Computed values

crystal & space group & theory & remark & result \\
\hline
LuAsS & Pnma & r²SCAN & - & unit cell volume 235.9 Å³; number of atoms in the cell 12; volume per atom 19.66 Å³ \\
Sc2MnFeRu2 & Ama2 & r²SCAN & - & volume of the unit cell (24 atoms) 378.0 Å³ \\
vacancy-ordered double perovskite Cs$_2$TeI$_6$ & - & r²SCAN & - & conventional cell volume 1682 Å³; number of formula units Z 4 \\
NaCuFe$_2$O$_4$ (sodium copper iron oxide) & P2$_1$ & r²SCAN & - & unit cell volume (Z = 2) 225.3 Å³ \\
antiperovskite La$_3$AlC & - & r²SCAN-L & - & volume of the conventional unit cell 141.0 Å³; number of formula units Z 1 \\
Mg$_2$ScAg intermetallic & P4/mmm & r²SCAN & - & unit-cell volume 82.38 Å³; number of atoms in the cell 4; volume per atom 20.60 Å³ \\
EuHCl & P4/nmm & r²SCAN & - & unit-cell volume (Z = 2) 111.5 Å³; volume per atom 18.59 Å³ \\
WSSe & P-3m1 & PBE+D3(BJ) & - & volume of the unit cell (6 atoms) 111.4 Å³ \\
Ba5CaGa2O2 & I4/mmm & vdW-DF3-opt1 & - & volume of the conventional unit cell 581.0 Å³; number of atoms in the cell 20 \\
Li$_2$CdPb intermetallic & Fm$\bar{3}$m & PET-MAD-S 1.6 (machine-learned potential) & - & unit cell volume (16 atoms) 313.5 Å³ \\
inverse Heusler Mn$_2$FeAl & - & r²SCAN & doubtful & unit-cell volume 213.5 Å³; number of atoms in the cell 16 \\
LaTaO4 & I41/a & r²SCAN & - & volume of the unit cell 339.4 Å³; number of formula units Z 4 \\
CCl$_2$F$_2$ & Fdd2 & rVV10 & - & unit-cell volume 754.8 Å³; number of atoms in the cell 40; volume per atom 18.87 Å³ \\
CaF$_2$ (calcium fluoride) & P$\bar{6}$2m & r²SCAN & - & conventional cell volume 109.1 Å³; number of atoms in the cell 9 \\
URu2Si2 & I4/mmm & LAK & - & conventional cell volume (Z = 2) 170.2 Å³ \\
Mg5Se3Te2 & Imm2 & PBEsol & - & unit cell volume (20 atoms) 576.2 Å³ \\
CsYCdCl6 & P312 & PBEsol & - & cell volume V (9 atoms) 307.7 Å³; volume per atom 34.19 Å³ \\
hexagonal perovskite Ba$_5$Ta$_4$O$_{15}$ & - & HSE06 & - & unit cell volume (24 atoms) 344.4 Å³ \\
CuO2F & C2221 & vdW-DF-C09 & - & volume of the conventional unit cell (16 atoms) 161.1 Å³ \\
WGe$_5$C$_6$ & C222 & GFN1-xTB (tight binding) & - & unit cell volume (Z = 2) 309.6 Å³; volume per atom 12.90 Å³ \\
HfTi$_2$NiSi$_4$ (hafnium titanium nickel silicide) & Pm & PET-OMat-S (machine-learned potential) & - & unit cell volume (Z = 1) 122.9 Å³ \\
CrRhPt$_2$ intermetallic & P4/mmm & r²SCAN & - & conventional cell volume 57.32 Å³; number of formula units Z 1; volume per atom 14.33 Å³ \\
Cr$_2$Ni$_3$B$_6$ (chromium nickel boride) & Amm2 & r²SCAN & - & volume of the conventional unit cell 174.5 Å³; number of atoms in the cell 22; volume per atom 7.930 Å³ \\
NaBaCoH$_6$ (sodium barium cobalt hydride) & F$\bar{4}$3m & r²SCAN & - & cell volume 434.2 Å³; number of formula units Z 4 \\